{"compound": "Mg3N3W", "space_group": "Cmcm", "method": "r²SCAN", "E above hull [meV per atom]": 189, "cohesive energy Ec [eV per atom]": 4.69, "DOS(EF) [per eV per atom]": 0.04, "unrenormalized Sommerfeld coefficient γ0 [mJ/(mol K²)]": 0.63, "mass per unit volume [g/cm^3]": 6.17, "heat of formation with spin-orbit effects included [eV per atom]": -0.760}
{"compound": "LaMg11", "space_group": "I41/amd", "method": "r²SCAN", "E above hull [meV per atom]": 26, "cohesive energy Ec [eV per atom]": 1.94, "DOS(EF) [per eV per atom]": 0.38, "unrenormalized Sommerfeld coefficient γ0 [mJ/(mol K²)]": 10.9, "mass per unit volume [g/cm^3]": 2.30}
{"compound": "Cr2RhTe6", "space_group": "P-31m", "method": "r²SCAN+rVV10", "E above hull [meV per atom]": 54, "cohesive energy Ec [eV per atom]": 3.52, "DOS(EF) [per eV per atom]": 0.48, "unrenormalized Sommerfeld coefficient γ0 [mJ/(mol K²)]": 10.26, "mass per unit volume [g/cm^3]": 7.05, "heat of formation with spin-orbit effects included [eV per atom]": -0.372}
{"compound": "Ga6PtSr", "space_group": "P4/mmm", "method": "r²SCAN", "E above hull [meV per atom]": 0.0, "cohesive energy Ec [eV per atom]": 3.62, "DOS(EF) [per eV per atom]": 0.26, "unrenormalized Sommerfeld coefficient γ0 [mJ/(mol K²)]": 4.88, "mass per unit volume [g/cm^3]": 7.50, "heat of formation with spin-orbit effects included [eV per atom]": -0.548}
{"compound": "AlCeSi2", "space_group": "P-3m1", "method": "r²SCAN", "E above hull [meV per atom]": 0.0, "cohesive energy Ec [eV per atom]": 4.75, "DOS(EF) [per eV per atom]": 0.38, "unrenormalized Sommerfeld coefficient γ0 [mJ/(mol K²)]": 3.60, "mass per unit volume [g/cm^3]": 4.45}
{"compound": "Ge3Rh4Y2", "space_group": "Cmce", "method": "r²SCAN", "E above hull [meV per atom]": 65, "cohesive energy Ec [eV per atom]": 5.53, "DOS(EF) [per eV per atom]": 0.45, "unrenormalized Sommerfeld coefficient γ0 [mJ/(mol K²)]": 9.54, "mass per unit volume [g/cm^3]": 8.80}
{"compound": "Sc2Mg2Ni", "space_group": "I4/mmm", "method": "r²SCAN", "E above hull [meV per atom]": 0.0, "cohesive energy Ec [eV per atom]": 3.45, "DOS(EF) [per eV per atom]": 0.46, "unrenormalized Sommerfeld coefficient γ0 [mJ/(mol K²)]": 5.45, "mass per unit volume [g/cm^3]": 3.26}
{"compound": "CaNi5Ga7", "space_group": "Imm2", "method": "r²SCAN", "E above hull [meV per atom]": 59, "cohesive energy Ec [eV per atom]": 3.88, "DOS(EF) [per eV per atom]": 0.49, "unrenormalized Sommerfeld coefficient γ0 [mJ/(mol K²)]": 15.1, "mass per unit volume [g/cm^3]": 7.56}
{"compound": "AuGa5La", "space_group": "P4/mmm", "method": "r²SCAN", "E above hull [meV per atom]": 160, "cohesive energy Ec [eV per atom]": 3.45, "DOS(EF) [per eV per atom]": 0.38, "unrenormalized Sommerfeld coefficient γ0 [mJ/(mol K²)]": 6.30, "mass per unit volume [g/cm^3]": 7.89, "heat of formation with spin-orbit effects included [eV per atom]": -0.386}
{"compound": "AgCu4Tm", "space_group": "F-43m", "method": "r²SCAN", "E above hull [meV per atom]": 0.0, "DOS(EF) [per eV per atom]": 0.56, "unrenormalized Sommerfeld coefficient γ0 [mJ/(mol K²)]": 7.98, "mass per unit volume [g/cm^3]": 10.16}
{"compound": "Ir7Ta", "space_group": "Fm-3m", "method": "r²SCAN", "E above hull [meV per atom]": 44, "cohesive energy Ec [eV per atom]": 7.56, "DOS(EF) [per eV per atom]": 0.75, "unrenormalized Sommerfeld coefficient γ0 [mJ/(mol K²)]": 14.08, "mass per unit volume [g/cm^3]": 21.81, "heat of formation with spin-orbit effects included [eV per atom]": -0.329}
{"compound": "Au4Mg", "space_group": "Imma", "method": "r²SCAN", "E above hull [meV per atom]": 30, "cohesive energy Ec [eV per atom]": 3.38, "DOS(EF) [per eV per atom]": 0.28, "unrenormalized Sommerfeld coefficient γ0 [mJ/(mol K²)]": 3.25, "mass per unit volume [g/cm^3]": 15.21, "heat of formation with spin-orbit effects included [eV per atom]": -0.310}
{"compound": "HfMoTa2", "space_group": "Immm", "method": "r²SCAN", "E above hull [meV per atom]": 58, "cohesive energy Ec [eV per atom]": 7.04, "DOS(EF) [per eV per atom]": 0.94, "unrenormalized Sommerfeld coefficient γ0 [mJ/(mol K²)]": 8.88, "mass per unit volume [g/cm^3]": 14.47, "heat of formation with spin-orbit effects included [eV per atom]": -0.065}
{"compound": "AlCu4Ti", "space_group": "Cmmm", "method": "r²SCAN", "E above hull [meV per atom]": 4, "cohesive energy Ec [eV per atom]": 4.20, "DOS(EF) [per eV per atom]": 0.31, "unrenormalized Sommerfeld coefficient γ0 [mJ/(mol K²)]": 4.38, "mass per unit volume [g/cm^3]": 7.20}
{"compound": "AgAlSr2Zn6", "space_group": "C2/m", "method": "r²SCAN", "E above hull [meV per atom]": 91, "cohesive energy Ec [eV per atom]": 2.08, "DOS(EF) [per eV per atom]": 0.45, "unrenormalized Sommerfeld coefficient γ0 [mJ/(mol K²)]": 10.7, "mass per unit volume [g/cm^3]": 5.39}
{"compound": "Ta6Mo5Fe", "space_group": "Immm", "method": "r²SCAN", "E above hull [meV per atom]": 25, "cohesive energy Ec [eV per atom]": 6.87, "DOS(EF) [per eV per atom]": 0.56, "unrenormalized Sommerfeld coefficient γ0 [mJ/(mol K²)]": 16.0, "mass per unit volume [g/cm^3]": 13.77, "heat of formation with spin-orbit effects included [eV per atom]": -0.163}